First-principles data

According to r2SCAN+rVV10, a-Hf0.54Si0.27Zr0.19O2 (remark: a learned potential made the glass; this method failed its lab check; its conductivities tend to be low) has a κAF at room temperature of 0.713 W/mK and a heat diffusivity at room temperature of 0.311 mm²/s.

According to r2SCAN+rVV10, a-Hf0.5Si0.24Ba0.15Ti0.11O1.85 (remark: a learned potential made the glass; this method failed its lab check; its conductivities tend to be low) has a κAF at room temperature of 0.603 W/mK and a heat diffusivity at room temperature of 0.281 mm²/s.

At the r2SCAN+rVV10 level, a-Si0.69Ca0.31OxNy (N/(N+O) = 0.45) (remark: a learned potential made the glass; this method failed its lab check; its conductivities tend to be low) shows a κAF at room temperature of 0.977 W/mK and a heat diffusivity at room temperature of 0.477 mm²/s.

At the r2SCAN+rVV10 level, a-Ge28Se22Si20Te30 (remark: a learned potential made the glass; this method failed its lab check; its conductivities tend to be low) shows a κAF at room temperature of 0.154 W/mK and a heat diffusivity at room temperature of 0.119 mm²/s.

According to r2SCAN+rVV10, a-Si0.46C0.2N0.34 (ρ = 2.993 g/cm³) (remark: a learned potential made the glass; this method failed its lab check; its conductivities tend to be low) has a κAF at room temperature of 1.50 W/mK and a heat diffusivity at room temperature of 0.706 mm²/s.

At the r2SCAN+rVV10 level, amorphous Hf53Ti19Ta18Zr10 oxide (remark: a learned potential made the glass; this method failed its lab check; its conductivities tend to be low) shows a κAF at room temperature of 0.828 W/mK and a heat diffusivity at room temperature of 0.334 mm²/s.

According to r2SCAN+rVV10, a-Ti0.86Ta0.14O2.07 (remark: a learned potential made the glass; this method failed its lab check; its conductivities tend to be low) has a κAF at room temperature of 1.09 W/mK and a heat diffusivity at room temperature of 0.419 mm²/s.

At the r2SCAN+rVV10 level, a-Si0.53Zr0.21La0.14P0.12O1.99 (remark: a learned potential made the glass; this method failed its lab check; its conductivities tend to be low) shows a κAF at room temperature of 0.654 W/mK and a heat diffusivity at room temperature of 0.341 mm²/s.

At the r2SCAN+rVV10 level, amorphous Si64Mg36 oxynitride with 29% N (remark: a learned potential made the glass; this method failed its lab check; its conductivities tend to be low) shows a κAF at room temperature of 1.13 W/mK and a heat diffusivity at room temperature of 0.521 mm²/s.

At the r2SCAN+rVV10 level, a-La0.6Zr0.4OxNy (N/(N+O) = 0.05) (remark: a learned potential made the glass; this method failed its lab check; its conductivities tend to be low) shows a κAF at room temperature of 0.764 W/mK and a heat diffusivity at room temperature of 0.349 mm²/s.

At the r2SCAN+rVV10 level, a-Hf0.75Mg0.25O1.75 (remark: a learned potential made the glass; this method failed its lab check; its conductivities tend to be low) shows a κAF at room temperature of 0.837 W/mK and a heat diffusivity at room temperature of 0.323 mm²/s.

According to r2SCAN+rVV10, a-Si0.69Zr0.16Al0.15O1.925 (remark: a learned potential made the glass; this method failed its lab check; its conductivities tend to be low) has a κAF at room temperature of 0.862 W/mK and a heat diffusivity at room temperature of 0.459 mm²/s.

According to r2SCAN+rVV10, a-Ta0.94Ga0.06O2.44 (remark: a learned potential made the glass; this method failed its lab check; its conductivities tend to be low) has a κAF at room temperature of 0.651 W/mK and a heat diffusivity at room temperature of 0.306 mm²/s.

According to r2SCAN+rVV10, a-In0.7Sn0.25Ge0.05O1.65 (remark: a learned potential made the glass; this method failed its lab check; its conductivities tend to be low) has a κAF at room temperature of 0.759 W/mK and a heat diffusivity at room temperature of 0.312 mm²/s.

At the r2SCAN+rVV10 level, a-In0.74Mg0.26O1.37 (remark: a learned potential made the glass; this method failed its lab check; its conductivities tend to be low) shows a κAF at room temperature of 0.808 W/mK and a heat diffusivity at room temperature of 0.319 mm²/s.

At the r2SCAN+rVV10 level, a-Ge45Se55 (remark: a learned potential made the glass; this method failed its lab check; its conductivities tend to be low) shows a κAF at room temperature of 0.196 W/mK and a heat diffusivity at room temperature of 0.136 mm²/s.

According to r2SCAN+rVV10, a-Si0.65Ge0.35O2 (remark: a learned potential made the glass; this method failed its lab check; its conductivities tend to be low) has a κAF at room temperature of 0.735 W/mK and a heat diffusivity at room temperature of 0.430 mm²/s.

According to r2SCAN+rVV10, a-Si0.5H0.27N0.13B0.1 (ρ = 1.971 g/cm³) (remark: a learned potential made the glass; this method failed its lab check; its conductivities tend to be low) has a κAF at room temperature of 0.552 W/mK and a heat diffusivity at room temperature of 0.323 mm²/s.

According to r2SCAN+rVV10, amorphous Sn64Mg29Ga7 oxide (remark: a learned potential made the glass; this method failed its lab check; its conductivities tend to be low) has a κAF at room temperature of 0.854 W/mK and a heat diffusivity at room temperature of 0.339 mm²/s.

According to r2SCAN+rVV10, amorphous Si70N13O9H8 at 2.172 g/cm³ (remark: a learned potential made the glass; this method failed its lab check; its conductivities tend to be low) has a κAF at room temperature of 0.611 W/mK and a heat diffusivity at room temperature of 0.369 mm²/s.

According to r2SCAN+rVV10, amorphous TiO₂-La₂O₃-Nb₂O₅ (21.6 mol% La₂O₃ and 13.5 mol% Nb₂O₅, balance TiO₂) (remark: a learned potential made the glass; this method failed its lab check; its conductivities tend to be low) has a κAF at room temperature of 0.836 W/mK and a heat diffusivity at room temperature of 0.354 mm²/s.

At the r2SCAN+rVV10 level, a-Ge24Sb15Si16Te45 (remark: a learned potential made the glass; this method failed its lab check; its conductivities tend to be low) shows a κAF at room temperature of 0.145 W/mK and a heat diffusivity at room temperature of 0.117 mm²/s.

At the r2SCAN+rVV10 level, amorphous Sb60Se30Te10 (remark: a learned potential made the glass; this method failed its lab check; its conductivities tend to be low) shows a κAF at room temperature of 0.180 W/mK and a heat diffusivity at room temperature of 0.140 mm²/s.

At the r2SCAN+rVV10 level, a-Ge32Sb15Se28Te25 (remark: a learned potential made the glass; this method failed its lab check; its conductivities tend to be low) shows a κAF at room temperature of 0.164 W/mK and a heat diffusivity at room temperature of 0.123 mm²/s.